PtC6N4H12Cl2 in P-1
functional: r2SCAN+rVV10
single-crystal elastic constant C44: 12.9 GPa
single-crystal elastic constant C55: 8.7 GPa
single-crystal elastic constant C66: 12.0 GPa
single-crystal elastic constant C14: -2.7 GPa
single-crystal elastic constant C15: -4.5 GPa
single-crystal elastic constant C16: 3.9 GPa

magnesium manganese vanadium nitride Mg2MnVN4 in Pmn21
functional: r2SCAN
single-crystal elastic constant C11: 252 GPa
single-crystal elastic constant C12: 118 GPa
single-crystal elastic constant C13: 119 GPa
single-crystal elastic constant C22: 224 GPa
single-crystal elastic constant C23: 122 GPa
single-crystal elastic constant C33: 124 GPa

sodium lanthanum yttrium selenide Na3LaY2Se6 in C2/m
functional: r2SCAN+rVV10
single-crystal elastic constant C46: 5.4 GPa

C14H28CoN2O16P4 in P-1
functional: r2SCAN+rVV10
single-crystal elastic constant C11: 47.9 GPa
single-crystal elastic constant C12: 18.0 GPa
single-crystal elastic constant C13: 10.0 GPa
single-crystal elastic constant C22: 42.2 GPa
single-crystal elastic constant C23: 6.7 GPa
single-crystal elastic constant C33: 38.2 GPa

yttrium manganese telluride Y6MnTe2 in P-62m
functional: r2SCAN+rVV10
single-crystal elastic constant C11: 101 GPa
single-crystal elastic constant C12: 44.5 GPa
single-crystal elastic constant C13: 36.9 GPa
single-crystal elastic constant C33: 80.2 GPa
single-crystal elastic constant C44: 46.3 GPa

CaYO(BO3) in Pnma
functional: r2SCAN
single-crystal elastic constant C44: 37.6 GPa
single-crystal elastic constant C55: 86.4 GPa
single-crystal elastic constant C66: 35.5 GPa

strontium molybdenum nitride Sr3MoN4 in Pbca
functional: r2SCAN
single-crystal elastic constant C11: 132 GPa
single-crystal elastic constant C12: 32.2 GPa
single-crystal elastic constant C13: 47.0 GPa
single-crystal elastic constant C22: 101 GPa
single-crystal elastic constant C23: 47.5 GPa
single-crystal elastic constant C33: 132 GPa

FeIrO4 in I41md
functional: r2SCAN+U
single-crystal elastic constant C11: 437 GPa
single-crystal elastic constant C12: 49.5 GPa
single-crystal elastic constant C13: 169 GPa
single-crystal elastic constant C33: 388 GPa
single-crystal elastic constant C44: 108 GPa
single-crystal elastic constant C66: 27.4 GPa

Y2Co(SO4)2(TeO3)2 in P-1
functional: r2SCAN+U
single-crystal elastic constant C44: 39.6 GPa
single-crystal elastic constant C55: 39.3 GPa
single-crystal elastic constant C66: 24.8 GPa
single-crystal elastic constant C14: 6.0 GPa
single-crystal elastic constant C15: -14.2 GPa
single-crystal elastic constant C16: 18.3 GPa

iron aluminum tin oxide FeAl2SnO6 in P1
functional: r2SCAN+U
single-crystal elastic constant C24: -16.4 GPa
single-crystal elastic constant C25: 3.0 GPa
single-crystal elastic constant C26: -1.6 GPa
single-crystal elastic constant C34: -2.0 GPa
single-crystal elastic constant C35: 6.9 GPa
single-crystal elastic constant C36: -1.5 GPa

intermetallic VPdAu in C2/c
functional: r2SCAN
single-crystal elastic constant C11: 285 GPa
single-crystal elastic constant C12: 115 GPa
single-crystal elastic constant C13: 76.4 GPa
single-crystal elastic constant C22: 263 GPa
single-crystal elastic constant C23: 112 GPa
single-crystal elastic constant C33: 283 GPa

Y2AgSi2 in P4/mbm
functional: r2SCAN
single-crystal elastic constant C11: 121 GPa
single-crystal elastic constant C12: 62.3 GPa
single-crystal elastic constant C13: 66.8 GPa
single-crystal elastic constant C33: 165 GPa
single-crystal elastic constant C44: 79.5 GPa
single-crystal elastic constant C66: 66.5 GPa

copper magnesium indium selenide CuMg2InSe4 in Cm
functional: r2SCAN+rVV10
single-crystal elastic constant C46: -1.3 GPa

NaAl(CO3)(OH)2 (sodium aluminum hydroxycarbonate) in Imma
functional: r2SCAN
single-crystal elastic constant C44: 17.9 GPa
single-crystal elastic constant C55: 28.6 GPa
single-crystal elastic constant C66: 10.3 GPa

Mg5Al2 in Ibam
functional: r2SCAN
single-crystal elastic constant C11: 84.3 GPa
single-crystal elastic constant C12: 31.5 GPa
single-crystal elastic constant C13: 35.1 GPa
single-crystal elastic constant C22: 77.7 GPa
single-crystal elastic constant C23: 30.4 GPa
single-crystal elastic constant C33: 77.2 GPa

intermetallic Ir2CuZn in C2/m
functional: r2SCAN
single-crystal elastic constant C46: 25.9 GPa

lanthanum platinum germanide LaPtGe2 in Cmcm
functional: r2SCAN
single-crystal elastic constant C11: 154 GPa
single-crystal elastic constant C12: 82.2 GPa
single-crystal elastic constant C13: 63.3 GPa
single-crystal elastic constant C22: 179 GPa
single-crystal elastic constant C23: 82.5 GPa
single-crystal elastic constant C33: 174 GPa

ussingite (Na2AlSi3O8(OH))
functional: r2SCAN
single-crystal elastic constant C45: -3.6 GPa
single-crystal elastic constant C46: 0.8 GPa
single-crystal elastic constant C56: -0.8 GPa

intermetallic Ti2Pd3Zn in P4mm
functional: r2SCAN
single-crystal elastic constant C11: 189 GPa
single-crystal elastic constant C12: 176 GPa
single-crystal elastic constant C13: 124 GPa
single-crystal elastic constant C33: 268 GPa
single-crystal elastic constant C44: 68.9 GPa
single-crystal elastic constant C66: 115 GPa

MgNiPtZn in I-4m2
functional: r2SCAN
single-crystal elastic constant C11: 203 GPa
single-crystal elastic constant C12: 107 GPa
single-crystal elastic constant C13: 136 GPa
single-crystal elastic constant C33: 166 GPa
single-crystal elastic constant C44: 91.7 GPa
single-crystal elastic constant C66: 81.5 GPa

intermetallic BaCa5Mg6 in Cmmm
functional: r2SCAN
single-crystal elastic constant C11: 54.5 GPa
single-crystal elastic constant C12: 0.0 GPa
single-crystal elastic constant C13: 17.9 GPa
single-crystal elastic constant C22: 51.2 GPa
single-crystal elastic constant C23: 20.9 GPa
single-crystal elastic constant C33: 31.7 GPa

intermetallic Fe5Rh6Zn in Immm
functional: r2SCAN
single-crystal elastic constant C44: 123 GPa
single-crystal elastic constant C55: 75.6 GPa
single-crystal elastic constant C66: 112 GPa

ZnMnSi2O6 in C2/c
functional: r2SCAN+U
single-crystal elastic constant C11: 133 GPa
single-crystal elastic constant C12: 62.9 GPa
single-crystal elastic constant C13: 60.5 GPa
single-crystal elastic constant C22: 134 GPa
single-crystal elastic constant C23: 87.7 GPa
single-crystal elastic constant C33: 289 GPa

CuZn2TeO6 in P21/c
functional: r2SCAN
single-crystal elastic constant C46: 20.9 GPa